Compound	Space group	Case	Theory	Result
Rh2ZrGa	No. 139	-	PBE	density 9.62 g/cm^3; atomization energy per atom 5.94 eV per atom; density of states at the Fermi level 0.28 per eV per atom
LiBGeO4	I-4	at 1.5 GPa	PBEsol	change in cell volume -1.548 %